[r2SCAN+U+rVV10] VO(SeO3)·H2O [P-1]: atomic volume = 10.7 Å^3/atom
[r2SCAN] Ca1 In1 Rh1 [Pnma]: atomic volume = 21.8 Å^3/atom